crystal  space group  system  measured  method  remark  result
Ge43Te21Se36 glass  -  -  -  r²SCAN+rVV10  a learned potential made the glass  density 4.925 g/cm^3; tensile modulus 23.733 GPa; mean coordination 2.810; average nearest-neighbor bond length 2.529 angstrom; formation energy -0.084 eV per atom
LaInGeN2O2  P3m1  -  -  r2SCAN  -  density 5.628 g/cm^3; average nearest-neighbor distance 2.022 angstrom; unit cell dimension a 3.785 angstrom; unit cell dimension c 9.191 angstrom; average distance from the In site to its 7 nearest neighbors 2.368 angstrom
beta-tridymite SiO2  P63/mmc  -  SiO2 (amorphous): electron mass 0.5 m_e (film, tunnelling effective mass, thermally grown thin oxide, Fowler-Nordheim tunnelling)  PBEsol  -  average electron effective mass 0.58 m0
Si16C15N  Pm  -  -  r²SCAN, over all directions  -  average electron effective mass 0.48 m0
C10H16ClNO4  P21/m  -  -  HSE06  -  theoretical band gap 5.20 eV
SbSe2  C2/m  (001)-oriented surface, Se termination above Sb, from the bulk band edges  -  HSE06  -  surface electron affinity (EA) 3.90 eV
Ta4Rh5Sb5  I-4  -  -  r²SCAN shifted to the HSE06 gap  -  theoretical absorption onset relative to the band gap 0.56 eV; threshold energy for direct absorption of 10 per micrometer 2.29 eV; direct contribution to the absorption coefficient at 589 nm 0.44 per μm; theoretical maximum power conversion efficiency of a 0.5 μm thick solar cell from direct absorption 14.3 %
Au3InBiSb  Cmmm  superlattice, 1/1 stacking  -  SevenNet-0 (machine-learned potential)  -  atomic volume 25.2 Å³ per atom